First-principles data

Task: estimate the r2SCAN meta-GGA result for Y3MgN [R-3c, rhombohedral] (remark: metallic, and in good metals electrons carry most of the heat).
Answer: B/G ratio 1.40, longitudinal sound velocity 5.69 km/s, transverse elastic wave velocity v_t 3.44 km/s, Debye sound velocity v_D 3.80 km/s, θ_D 397 K and minimum lattice contribution to the thermal conductivity 0.86 W/mK